r2SCAN predicts that ScPt2Si2 [#12] has a permittivity at 633 nm (ε1) of 0.48 and a permittivity at 633 nm (ε2) of 15. r2SCAN predicts that BaPt4B [#191] has a permittivity at 633 nm (ε1) of 0.97 and a permittivity at 633 nm (ε2) of 20. r2SCAN gives La2Rh3InAs4 [P-4m2] a permittivity at 633 nm (ε1) of 3.3 and a permittivity at 633 nm (ε2) of 16. r2SCAN gives V2Mn3Si [#65] a permittivity at 633 nm (ε1) of 8.2 and a permittivity at 633 nm (ε2) of 22. r2SCAN gives Sr2Rh4PtSn3 [P-4m2] a permittivity at 633 nm (ε1) of -3.4 and a permittivity at 633 nm (ε2) of 16. r2SCAN+rVV10 gives Ge3Te4 [R-3m] a permittivity at 633 nm (ε1) of 18 and a permittivity at 633 nm (ε2) of 23. r2SCAN gives RhZnIn2 [P63/mmc] a permittivity at 633 nm (ε1) of 7.2 and a permittivity at 633 nm (ε2) of 18. r2SCAN predicts that La4Cu2In5 [#10] has a permittivity at 633 nm (ε1) of -6.5 and a permittivity at 633 nm (ε2) of 19. r2SCAN predicts that Ir2FeGa [#123] has a permittivity at 633 nm (ε1) of 14 and a permittivity at 633 nm (ε2) of 20. r2SCAN predicts that La5Sc2Mg [I4mm] has a permittivity at 633 nm (ε1) of -16 and a permittivity at 633 nm (ε2) of 23. r2SCAN gives La2Rh2AsPO2 [#99] a permittivity at 633 nm (ε1) of 12 and a permittivity at 633 nm (ε2) of 5.5. r2SCAN predicts that Sc3NiRh2Sn3 [#189] has a permittivity at 633 nm (ε1) of 8.1 and a permittivity at 633 nm (ε2) of 21. r2SCAN gives KAg2 [P63/mmc] a permittivity at 633 nm (ε1) of -4.6 and a permittivity at 633 nm (ε2) of 14. r2SCAN predicts that Mg3PdSn [#51] has a permittivity at 633 nm (ε1) of -14 and a permittivity at 633 nm (ε2) of 27. r2SCAN gives MnNi3Zn4 [#71] a permittivity at 633 nm (ε1) of -10 and a permittivity at 633 nm (ε2) of 19. r2SCAN predicts that La3Pd2Zn2Si4 [#71] has a permittivity at 633 nm (ε1) of 1.9 and a permittivity at 633 nm (ε2) of 14. r2SCAN gives Ti4CuAlN2 [P-6m2] a permittivity at 633 nm (ε1) of 4.7 and a permittivity at 633 nm (ε2) of 16. r2SCAN gives Ga2Al5 [C2/c] a permittivity at 633 nm (ε1) of -60 and a permittivity at 633 nm (ε2) of 24. r2SCAN predicts that Er3Ni7B2 [P63/mmc] has a permittivity at 633 nm (ε1) of -4.7 and a permittivity at 633 nm (ε2) of 23. r2SCAN gives NbNiPt2 [#59] a permittivity at 633 nm (ε1) of 13 and a permittivity at 633 nm (ε2) of 35. r2SCAN predicts that Sc3Ni2Si3 [#63] has a permittivity at 633 nm (ε1) of 3.6 and a permittivity at 633 nm (ε2) of 17. r2SCAN gives CaRh2In5 [Immm] a permittivity at 633 nm (ε1) of -7.8 and a permittivity at 633 nm (ε2) of 19. r2SCAN predicts that SrAg [#62] has a permittivity at 633 nm (ε1) of -8.3 and a permittivity at 633 nm (ε2) of 9.2. r2SCAN predicts that ErPdTl [#189] has a permittivity at 633 nm (ε1) of 3.3 and a permittivity at 633 nm (ε2) of 19.